Simulation summary

Crystal, Symmetry, Functional, Unit cell volume (Z = 4) [Å³], Volume per atom [Å³]
cubic CaYZn2, Fm-3m, r²SCAN, 370.4, 23.15